Computed values

monoclinic Sr2SnSbP (P21/m, monoclinic) by r2SCAN + spin-orbit coupling -> VB spin splitting 0.00 meV, k-linear spin-splitting coefficient of the valence band 0.00 eV Å, CB spin splitting 0.00 meV, spin-splitting coefficient αCB 0.00 eV Å
rhombohedral HgUBr3 (R-3, rhombohedral) by r2SCAN+rVV10 shifted to the HSE06 gap -> ordinary refractive index at 589 nm 2.10, RI at 589 nm (along c) 2.18
C8H7BF3K (Pca21) by r2SCAN+rVV10 -> C–H nearest-neighbor distance 1.08 Å, dNN(C–C) 1.34 Å, B–F nearest-neighbor distance 1.42 Å, K–F nearest-neighbor distance 2.60 Å
TaFeB (P-62m) by DFT-r2SCAN (remark: without LO-TO splitting) -> ω_max(Γ) 549 1/cm
monoclinic NdP5 (P21/m, monoclinic), at T = 600 K by DFT-r2SCAN -> a-axis lattice thermal conductivity of a single 100 nm grain 1.6 W/m-K, b-axis lattice thermal conductivity of a single 100 nm grain 2.9 W/m-K, single-grain lattice thermal conductivity κl (c axis, 100 nm grain) 2.2 W/m-K
triclinic GaSe2 (P1, triclinic), free carriers (electrons) by r2SCAN + spin-orbit coupling (remark: The undoped crystal's own electrons and holes change the coefficient by 10 μV/K or more up to 10¹⁸ per cm³ at 900 K, and the second set's often at heavier doping and lower temperature too. Those values hang on the gap, and on giving electrons and holes the same relaxation time. r2SCAN usually makes a gap too narrow. HSE06 gives these bands a gap of 1.57 eV) -> Seebeck coefficient α for a doping density of 1e+18/cm³ at 900 K -637 μV/K, Seebeck coefficient α for a doping density of 1e+19/cm³ at 900 K -479 μV/K, Seebeck coefficient α for a doping density of 1e+20/cm³ at 900 K -287 μV/K, Seebeck coefficient α for a doping density of 1e+21/cm³ at 900 K -126 μV/K
orthorhombic TlCuTeSe3 (Cmcm, orthorhombic) by r2SCAN+rVV10 -> lightness in the CIE L*a*b* color space 77, CIELAB red-green coordinate a* 1, b* 3, metric chroma C*ab 3
CaB4O6F2 (P-1) by DFT-r2SCAN -> electronic part of the relative permittivity (εel) 2.24, ionic dielectric constant ε_ion 2.88, index of refraction 1.50, refractive index anisotropy (Δn) 0.121, sub-bandgap reflectance 0.040, electronic contribution to the polarizability 10.7 Å³ per formula unit
cubic TiFe (Pm-3m, cubic) by DFT-r2SCAN -> (1/ρ)(dρ/dT) at room temperature 0.41 % per K, volume resistivity at 77 K 0.55 μΩ-cm, 300 K resistivity of a 8 nm line along the most conductive of the three axes 34 μΩ-cm, current-weighted electron mean free path at room temperature 37 nm, transport relaxation time τtr (Drude model, 300 K) 52 fs, Wiedemann–Franz electronic thermal conductivity at room temperature 110 W/m-K
trigonal CdAs2O6(10-11) with a hexagonal Sm(0001) overlayer by r2SCAN+rVV10 (remark: this method failed a lab check: work of separation) -> work of separation W_sep 6.48 J/m²
trigonal Ta10Ga6N (P-31m, trigonal) by DFT-r2SCAN -> electric field gradient Vzz at Ga -7.40 ×10²¹ V/m², ηQ(Ga) 0.83, Ga quadrupolar coupling magnitude 30.6 MHz, highest-frequency Ga NQR line 17.0 MHz, electric field gradient Vzz at N 0.24 ×10²¹ V/m², ηQ(N) 0.00
monoclinic AgPd2AuO4 (P2/m, monoclinic) by DFT-r2SCAN -> volume-normalized absorption cross section of a small nanosphere in water (400–700 nm) 16 μm²/μm³, volume-normalized absorption cross section of a small nanosphere in water (700–1350 nm) 3.6 μm²/μm³
trigonal RaFeIO6 (P312, trigonal) by DFT-HSE06 -> calculated smallest valence-to-conduction band separation at the same k-point 3.28 eV, calculated Eg (with SOC) 3.23 eV
YLu3O8 (Cm) by DFT-r2SCAN -> ρ_calc 8.345 g cm⁻³, average nearest-neighbour interatomic distance 1.964 Å, lattice constant a 13.28 Å, lattice parameter b 3.612 Å, c 6.767 Å, lattice parameter β (conventional cell) 114.6 degrees
FrCs8 (I4/mmm) by DFT-r2SCAN -> ΔHf 0.00 eV per atom
triclinic Cu4WSe5 (P-1, triclinic) by r2SCAN+rVV10 -> ΔHf -0.27 eV per atom